Simulation summary

Crystal, Symmetry, Functional, Result
SnRh2La4, "Cc, #9", DFT-r2SCAN, density of states at the Fermi level with spin-orbit coupling 0.68 per eV per atom
Rb2Li2ZrTe4, C222, DFT-PBEsol, electron band mass 0.96 m_e